Simulation summary

compound; symmetry; case; theory; remark; result; experimental value
Li4P2S6; P-3m1; N on S's site, site 6i at 0.44 0.56 0.75; r2SCAN with HSE06 band edges; -; emission FWHM at 300 K for electron capture in charge state 0 0.59 eV; -
rock-salt strontia; -; -; BLYP; -; "isotropic shear modulus 53.6 GPa; isotropic Young's modulus 132 GPa; ν_iso 0.228; elastic stiffness coefficient c11 149 GPa; elastic stiffness coefficient c12 46.6 GPa; elastic stiffness coefficient c13 46.6 GPa"; shear modulus = 59 GPa (cubic, polycrystal, 293 K), Young's modulus = 143 GPa (cubic, polycrystal, 293 K, isotropic average from single-crystal data), Poisson's ratio = 0.21 (cubic, 293 K, polycrystal average from single-crystal data), C11 = 173 GPa (NaCl type, single crystal, 298 K, adiabatic), C12 = 43.5 GPa (cubic, single crystal, 300 K)
Fe2BaH6(10-11) surface; No. 191; thickness t = 12.3 Å; PBEsol+DMFT; -; computed energy gap 0.0 eV; -
Cu9NiPt2(0001) surface; No. 164; thickness t = 18.8 Å; DFT-LDA; -; electronic DOS in a window of about ±0.2 eV centered on the Fermi energy 0.460 states/eV per atom; -
InSr3O; No. 221; -; BEEF-vdW; -; atomic volume 29 Å³ per atom; -
grossite CA2; -; vacant oxygen site, Wyckoff 4e, x = 0, y = 0.47, z = 0.25; r2SCAN with HSE06 band edges; further charges may be stable; photoluminescence linewidth at 300 K for recombination of a valence-band hole with the defect in charge state 0 0.81 eV; -
Ga4AuPt3La2; No. 115; -; r2SCAN meta-GGA; -; atomic volume 20 Å³ per atom; -
rock-salt MgSe; Fm-3m; -; r2SCAN meta-GGA; -; atomic volume 20 Å³ per atom; -
Ca3BaS4; No. 194; -; r2SCAN+rVV10 and r2SCAN; -; "frequency of the most intense IR-active phonon 221 cm-1; band strength A of the most intense IR absorption 1968 km/mol; total infrared absorption intensity 3405 km/mol; highest polar longitudinal optical phonon frequency 337 cm-1"; -
C5H6ClN3O3; P21/c; -; r2SCAN+rVV10; -; CBM effective mass 4.30 m₀; -
Ni3Mo2O11Te; No. 12; -; HSE06, on the structure from r2SCAN+U, of the electrons alone, at long wavelengths; -; "optical anisotropy Δn 0.114; refractive index 2.087"; -
VRb2Br4Cl2; No. 139; -; r2SCAN+U+rVV10 shifted to the HSE06 gap; -; "zero-frequency electronic refractive index 2.03; clamped-ion dielectric permittivity ε(∞) 4.14; index of refraction n for 589 nm light 2.36; Δn(λ → ∞) 0.089; Δn(589 nm) 0.346; direct optical absorption onset E_onset at 1 μm⁻¹ 2.15 eV"; -
HfAg3F7; No. 8; -; r2SCAN meta-GGA; signs depend on the cell's orientation; "SHG tensor component d33 -2.52 pm/V; SHG tensor component d13 0.92 pm/V; SHG tensor component d11 0.59 pm/V; SHG tensor component d32 -0.55 pm/V; SHG tensor component d12 0.17 pm/V; SHG tensor component d31 0.06 pm/V"; -
413 MAX phase Ti4AlN3; -; -; revPBE; -; "isotropic shear modulus 146 GPa; isotropic Young's modulus 350 GPa; ν_iso 0.194; elastic stiffness coefficient c11 392 GPa; elastic stiffness coefficient c12 95.7 GPa; elastic stiffness coefficient c13 96.8 GPa"; shear modulus = 127 GPa, Young's modulus = 310 GPa, Poisson's ratio = 0.22
Ru3Al2B2; Cmmm; -; r2SCAN meta-GGA; -; bulk resistivity times mean free path along the axis where the product is largest 22.2 ×10⁻¹⁶ Ω m²; -
ULiRbCl6; No. 163; -; r2SCAN+U; -; m_h (∥ ab) 31 m₀; -
Hf2Si on Ga2AsP(001); -; -; r2SCAN meta-GGA; -; interface energy per unit area 0.40 J/m2; -
CrB-type YSi; Cmcm; -; r2SCAN meta-GGA; -; "average linear thermal expansivity at T = 300 K 9.5 ppm/°C; average linear CTE (300–1000 K) 10.2 ppm/°C; coefficient of thermal expansion at 300 K in the full quasiharmonic approximation 9.9 ppm/°C; mode-averaged Grüneisen parameter ⟨γ⟩ at T = 300 K 1.48; rate of pressure rise with temperature at constant volume at 300 K 2.6 MPa/K; ZPE-induced relative change in equilibrium volume 0.48 % of volume"; -
Ta8Zn; I4/mmm; -; r2SCAN meta-GGA; -; "DOS at E_F with SOC 0.92 per eV per atom; cohesion energy calculated with SO coupling 6.83 eV/atom"; -
Sr6YScB6O18; No. 148; -; r2SCAN meta-GGA; -; "magnitude of e²qQ/h at the B site 2.63 MHz; highest zero-field quadrupole resonance frequency of the B nuclei 1.33 MHz"; -
Y2NiGaGe5; Amm2; -; r2SCAN meta-GGA; -; bulk modulus B 89 GPa; -
weberite InNiNa2F7; -; -; r2SCAN+U; -; "r.m.s. amplitude of vibration of sodium parallel to the a axis at 298 K 0.128 angstrom; rms displacement of Na along the b axis at 298 K 0.118 angstrom; √⟨u_c²⟩ of Na at 298 K 0.165 angstrom; r.m.s. amplitude of vibration of nickel parallel to the a axis at 298 K 0.075 angstrom; rms displacement of Ni along the b axis at 298 K 0.075 angstrom; √⟨u_c²⟩ of Ni at 298 K 0.087 angstrom"; -
Sn4Au3MgLa2; No. 115; -; r2SCAN meta-GGA; -; "average volume of lanthanum atoms by Bader partitioning 24.7 Å³; average volume of magnesium atoms by Bader partitioning 6.8 Å³; average volume of gold atoms by Bader partitioning 27.8 Å³; average volume of tin atoms by Bader partitioning 26.8 Å³"; -
IrRh5Zr6; No. 71; -; r2SCAN meta-GGA; -; "reflectance dip wavelength 490 nm; reflectance at the dip 36 %"; -
InPt4Ba4; No. 71; -; a learned potential, on a structure that the potential relaxed and DFT didn't; -; "MLIP-relaxed volume (no DFT relaxation) 28.55 Å³ per atom; formation energy from a machine-learning potential on its own relaxed structure without DFT relaxation -0.653 eV/atom; ΔE_MLIP vs. competing phases (MLIP-relaxed, not DFT-relaxed) 71 meV/atom"; -
TiW/SiO2; -; -; r2SCAN with HSE06 band edges; "a learned potential made the glass; doubtful"; barrier height Φ_Bp 5.502 eV; -
Pd2Te3; No. 166; -; DFT (PBEsol); -; electronic DOS in a window of about ±0.2 eV centered on the Fermi energy 0.387 states/eV per atom; -
rutile germanium oxide; -; +1% uniaxial deformation along [110]; B3LYP; -; computed energy gap 3.9 eV; unstrained GeO2 (rutile, P42/mnm): band gap = 4.6 eV
Ag3Mg5; No. 139; -; r2SCAN meta-GGA; -; "average net Bader charge per Mg atom 1.38 e; average net Bader charge per Ag atom -2.29 e"; -
orthorhombic AlGaN2(010) [wurtzite (10-10)]/monoclinic As2Te3(100) interface; -; -; r2SCAN+rVV10; -; "work of separation per unit area 0.35 J/m2; minimum atom–atom distance between film and substrate 2.70 angstrom; dipole-induced potential shift at the interface 0.51 eV"; -
Ca2Pt4CuGe3; P-4m2; neutral Pt vacancy (site 2 of 3), 30-atom cell; r2SCAN meta-GGA; -; "average outward movement of the atoms coordinating the defect site -0.186 angstrom; maximum host-atom displacement 0.201 angstrom"; -
MnTi2Hf; No. 71; -; r2SCAN meta-GGA; -; "magnitude of e²qQ/h at the Ti site 19.4 MHz; highest zero-field quadrupole resonance frequency of the Ti nuclei 4.16 MHz; EFG tensor eigenvalue V_zz for Mn 3.82 ×10²¹ V/m²; asymmetry parameter of the electric field gradient at Mn 0.29; magnitude of e²qQ/h at the Mn site 30.5 MHz; highest zero-field quadrupole resonance frequency of the Mn nuclei 8.99 MHz"; -